First-principles data

At the DFT (r2SCAN) level, triclinic Cu2O4P (P-1, triclinic) shows an elastic constant (C44) of 24.9 GPa, an elastic constant (C55) of 27.1 GPa, an elastic constant (C66) of 46.5 GPa, an elastic constant (C14) of 2.6 GPa, an elastic constant (C15) of 6.7 GPa and an elastic constant (C16) of -38.6 GPa.
According to r²SCAN+rVV10, tetragonal Ag3Ga2InSe6 (I-4, tetragonal) has an elastic constant (C11) of 74.0 GPa, an elastic constant (C12) of 52.6 GPa, an elastic constant (C13) of 50.1 GPa, an elastic constant (C33) of 62.7 GPa, an elastic constant (C44) of 14.6 GPa and an elastic constant (C66) of 23.9 GPa.